First-principles data

## monoclinic SnLa3LiTe3 (space group No. 11)
HSE06 results
calculated Eg: 0.00 eV

## cubic ordered In0.25Al0.75Sb (space group No. 215), 3 GPa
HSE06 results
calculated Eg: 1.48 eV

## Hg3Be4S3Te4 (space group R3m)
HSE06 results
calculated Eg: 0.00 eV

## LaPd2SbAs (space group Cmcm)
PBEsol results
calculated Eg: 0.00 eV